* Sn2AsSe in R-3m, No. 166, in the Sn2AsTe lattice: SCAN+rVV10 density of states within about 0.2 eV of the Fermi level 0.590 states/eV per atom, mean Fermi velocity 6.459 10⁵ m/s
* magnesium zinc cobalt oxide Mg2ZnCo2O5 in Imm2, No. 44: GGA-PBEsol density of states within about 0.2 eV of the Fermi level 0.449 states/eV per atom, spin polarisation near the Fermi level -98.11 %, largest spin moment on one atom 2.315 μB
* Pd-Au-In compound Pd4AuIn in C2/m, No. 12, at 6 GPa: r²SCAN density of states within about 0.2 eV of the Fermi level 0.394 states/eV per atom
* tin silicide Sn3Si2 in R-3m, No. 166, at 2 GPa: r²SCAN density of states within about 0.2 eV of the Fermi level 0.030 states/eV per atom
* Ti-Co-Cu-Zn compound TiCoCuZn in F-43m, No. 216: LDA density of states within about 0.2 eV of the Fermi level 0.882 states/eV per atom, mean Fermi velocity 2.828 10⁵ m/s, largest spin moment on one atom 0.000 μB
* Lu-Zr-Rh compound Lu2ZrRh in P4/mmm, No. 123: GGA-PBEsol density of states within about 0.2 eV of the Fermi level 1.043 states/eV per atom, mean Fermi velocity 2.901 10⁵ m/s, shear modulus (Hill average) 36.38 GPa, Young's modulus (Hill average) 96.01 GPa, elastic constant C11 132.0 GPa, elastic constant C12 84.17 GPa
* LaRhNiSi2 in P4/nmm, (100) surface, 8.2 Å film: WC density of states within about 0.2 eV of the Fermi level 0.694 states/eV per atom
* Mg4Pd5Bi in P4/mmm, (110) surface, 9.1 Å film: GGA-PBEsol (remark: doubtful) density of states within about 0.2 eV of the Fermi level 0.440 states/eV per atom
* Zr-Pd-In compound Zr6PdIn in Pm-3, No. 200: r²SCAN+SOC density of states within about 0.2 eV of the Fermi level 1.110 states/eV per atom
* cobalt nickel tungsten phosphide CoNiW2P4 in P-3m1, No. 164, at 3 GPa: AM05 density of states within about 0.2 eV of the Fermi level 0.322 states/eV per atom
* hafnium titanium zirconium silicide HfTiZr4Si4 in P4/m, No. 83: GGA-PBEsol density of states within about 0.2 eV of the Fermi level 0.883 states/eV per atom, shear modulus (Hill average) 97.75 GPa, Young's modulus (Hill average) 239.8 GPa, elastic constant C11 284.8 GPa, elastic constant C12 68.04 GPa, elastic constant C13 101.3 GPa
* strontium iron cobalt silicide SrFeCoSi2 in I-4m2, No. 119: PBEsol+SOC density of states within about 0.2 eV of the Fermi level 0.613 states/eV per atom
* Ti6CSb2 in Fm-3m, No. 225, (111) surface plane, thickness t = 9.6 Å: HSE density of states within about 0.2 eV of the Fermi level 0.749 states/eV per atom
* Ti-Fe-Co-In compound TiFeCoIn in F-43m, No. 216, in the TiFeCoAl lattice: AM05 density of states within about 0.2 eV of the Fermi level 0.226 states/eV per atom, mean Fermi velocity 2.523 10⁵ m/s, largest spin moment on one atom 0.000 μB
* Mo4AuGeC2 in P-6m2, No. 187: PBEsol+SOC density of states within about 0.2 eV of the Fermi level 0.583 states/eV per atom
* Mo-Cr compound Mo3Cr5 in P4/mmm, No. 123: BEEF-vdW density of states within about 0.2 eV of the Fermi level 0.723 states/eV per atom